DFT results

Within r2SCAN+rVV10, Y substituting for Ba (site 1 of 2) in orthorhombic BaTiO3 [C222_1] (1 in 6) is found to have a substitution energy E_sub of 0.25 eV.
Within DFT-HSE06, As substituting for P in triclinic Hf2NiP [P-1] (1 in 8) (remark: doubtful: it includes the strain energy of another functional's geometry) is found to have a substitution energy E_sub of 0.70 eV.